Computed values

formula & space group & case & theory & remark & result \\
\hline
Ca$_3$MgO$_4$ & Cmmm & -0.8% uniaxial strain along [001] & r2SCAN+D3(BJ) & - & E(ε) − E(0) 0.516 meV per atom; uniaxial tensile stress (negative in compression) -1.654 GPa \\
Ba$_3$Ag$_2$Sb$_4$ & C2/m & +4.5% shear strain between [001] and [010] & DFT (r2SCAN) & - & E(ε) − E(0) 2.721 meV per atom; tangential stress 0.572 GPa \\
SnHgS$_2$ & P3m1 & +1.5% uniaxial strain along [11-20], other dimensions held & PET-OMAD-S (machine-learned potential) & doubtful: it relaxed to a cell whose proportions differ from the given one's by over 8% & E(ε) − E(0) 1.367 meV per atom; uniaxial tensile stress (negative in compression) 1.081 GPa \\
ordered In$_{0.75}$Ga$_{0.25}$Se$_{0.75}$S$_{0.25}$ & R3m & +1.5% shear strain between [1-100] and [0001] & rVV10 & - & E(ε) − E(0) 0.178 meV per atom; tangential stress 0.132 GPa \\
SrCaPt$_3$Zn & R3m & -1.5% uniaxial strain along [1-100] & MACE-MPA-0 (machine-learned potential) & - & E(ε) − E(0) 1.798 meV per atom; uniaxial tensile stress (negative in compression) -1.964 GPa \\
Cu2ZnSnS4 & I-4 & +3% uniaxial strain along [001], other dimensions held & SevenNet-l3i5 (machine-learned potential) & - & E(ε) − E(0) 4.757 meV per atom; uniaxial tensile stress (negative in compression) 2.457 GPa \\
LiIrBi2O6 & R3 & -1.2% biaxial strain in the (11-20) plane & PET-OMat-S (machine-learned potential) & - & E(ε) − E(0) 1.209 meV per atom; mean biaxial stress (tension positive) -1.221 GPa \\
B$_3$N$_2$P & I-4m2 & +3% uniaxial strain along [100] & DFT-PBEsol & - & E(ε) − E(0) 11.31 meV per atom; uniaxial tensile stress (negative in compression) 15.73 GPa \\
Y$_3$GaSe$_2$ & Immm & -1% biaxial strain in the (001) plane & PET-OMAD-S (machine-learned potential) & - & E(ε) − E(0) 1.862 meV per atom; mean biaxial stress (tension positive) -1.258 GPa \\
Zn4TeSSe2 & Cm & -2.4% uniaxial strain along [010] & Stillinger-Weber (force field) & - & E(ε) − E(0) 4.809 meV per atom; uniaxial tensile stress (negative in compression) -2.699 GPa \\
OsCl4 & Cmmm & +2% biaxial strain in the (001) plane & PET-OMat-S+D3(BJ) (machine-learned potential) & - & E(ε) − E(0) 0.571 meV per atom; mean biaxial stress (tension positive) 0.259 GPa \\
InAl$_5$P$_6$ & C222 & -2.25% biaxial strain in the (001) plane, other dimensions held & PET-MAD-S 1.6+D3(BJ) (machine-learned potential) & - & E(ε) − E(0) 12.29 meV per atom; mean biaxial stress (tension positive) -4.415 GPa \\
ordered Mg$_{0.5}$Zn$_{0.5}$S$_{0.75}$Te$_{0.25}$ & Amm2 & -1.2% uniaxial strain along [010] & DFT (r2SCAN) & - & E(ε) − E(0) 0.733 meV per atom; uniaxial tensile stress (negative in compression) -0.845 GPa \\
Y$_3$NiLiCuAl$_3$ & P-62c & +0.8% biaxial strain in the (0001) plane & CHGNet 0.3.0 (machine-learned potential) & - & E(ε) − E(0) 0.520 meV per atom; mean biaxial stress (tension positive) 0.487 GPa \\
NbMoRuCo & F-43m & +1.2% uniaxial strain along [111] & DFT (r2SCAN) & doubtful & E(ε) − E(0) 1.768 meV per atom; uniaxial tensile stress (negative in compression) 3.229 GPa \\
zinc-blende CdSe & F-43m & -1% biaxial strain in the (110) plane & DFT-PBEsol & - & E(ε) − E(0) 1.343 meV per atom; mean biaxial stress (tension positive) -0.763 GPa \\
K$_2$Ti$_4$O$_9$ & C2/m & +2.4% uniaxial strain along [010] & SevenNet-l3i5 (machine-learned potential) & - & E(ε) − E(0) 3.710 meV per atom; uniaxial tensile stress (negative in compression) 3.596 GPa \\
Mg4SiGeO8 & F-43m & -0.75% biaxial strain in the (001) plane & DFT-PBEsol & - & E(ε) − E(0) 1.291 meV per atom; mean biaxial stress (tension positive) -2.555 GPa \\
CaClI & C2/m & +1.5% uniaxial strain along [001] & rVV10 & - & E(ε) − E(0) 0.727 meV per atom; uniaxial tensile stress (negative in compression) 0.457 GPa \\
Rb2TeO2F4 & I4/m & -2.25% uniaxial strain along [100] & SevenNet-0 (machine-learned potential) & - & E(ε) − E(0) 0.436 meV per atom; uniaxial tensile stress (negative in compression) -0.295 GPa \\
TiMnCoSn & F-43m & +3% biaxial strain in the (001) plane, other dimensions held & DFT (r2SCAN) & - & E(ε) − E(0) 32.78 meV per atom; mean biaxial stress (tension positive) 11.93 GPa \\
Ca5B3O9F & Cm & +1.5% uniaxial strain along [010], other dimensions held & MACE-MPA-0 (machine-learned potential) & - & E(ε) − E(0) 1.273 meV per atom; uniaxial tensile stress (negative in compression) 2.066 GPa \\
NbRhGe & F-43m & +1.5% uniaxial strain along [110], other dimensions held & DFT-PBEsol & - & E(ε) − E(0) 3.282 meV per atom; uniaxial tensile stress (negative in compression) 4.420 GPa \\
HfNiBi & F-43m & +1.5% biaxial strain in the (110) plane & SevenNet-0 (machine-learned potential) & - & E(ε) − E(0) 2.642 meV per atom; mean biaxial stress (tension positive) 1.369 GPa \\